Q: What does r2SCAN meta-GGA give for BaSi6ON8 in Imm2, No. 44?
A: The switching energy barrier ΔE (upper limit) is 434 meV per atom, the upper bound on the ideal switching field is 85.9 MV/cm and the excess energy of the non-polar reference phase over the polar crystal is 434 meV per atom.

Task: estimate the r2SCAN meta-GGA result for Ga2Ba2SiO7 in P21, No. 4.
Answer: switching energy barrier ΔE (upper limit) 150 meV per atom, upper limit on the depth of the polar energy well 90.9 meV per atom, upper bound on the ideal switching field 669 MV/cm and excess energy of the non-polar reference phase over the polar crystal 90.9 meV per atom